Simulation summary

r²SCAN+rVV10 run on zirconium tin selenide ZrSnSe3 (C2/m) finished: electron band mass = 0.57 m_0
r²SCAN+rVV10 run on Y8Te3Se3S (R-3m) finished: D(E_F) with spin-orbit interaction = 0.33 per eV per atom
HSE06 run on aluminum niobium oxide AlNbO4 (I41md) finished: calculated band gap E_g = 3.76 eV
r²SCAN+rVV10 with HSE06 band edges run on P41212 SiO2(001) deposited on Pmc21 AlGaN2(010) [wurtzite (10-10)] finished: valence-band offset (film minus the substrate) = -1.48 eV, conduction-band offset (film minus the substrate) = 1.69 eV
r²SCAN run on Hf-Ta-Mo compound HfTaMo4 (Cmmm) (remark: metallic, and in good metals electrons carry most of the heat) finished: κ_el at room temperature from the Wiedemann–Franz relation = 120 W/(m K), B/G ratio = 2.10, longitudinal elastic wave velocity (v_l) = 5.44 km/s, transverse speed of sound = 2.94 km/s, mean sound speed = 3.28 km/s, Debye temperature (Θ_D) = 381 K, minimum lattice thermal conductivity = 0.96 W/(m K)
r²SCAN run on In2TeO6 (P42/mnm) finished: average Bader volume per In atom = 11.5 Å^3, average Bader volume per Te atom = 8.6 Å^3, average Bader volume per O atom = 13.3 Å^3
r²SCAN+rVV10 run on C19H10ClNO4 (Cc) finished: electron density-of-states effective mass = 8.6 m_0, CB effective density of states at room temperature = 6.3e+20 cm⁻³, energy separation to the next conduction band = 0.00 eV, m_h* = 3.6 m_0, m_h* (DOS) = 6.2 m_0, effective density of states in the valence band at room temperature = 3.8e+20 cm⁻³
r²SCAN+rVV10 shifted to the HSE06 gap run on Gd2TeSe2 (Immm) finished: refractive index n_a at 589 nm = 3.13, b-axis refractive index at 589 nm = 2.80, c-axis refractive index at 589 nm = 2.98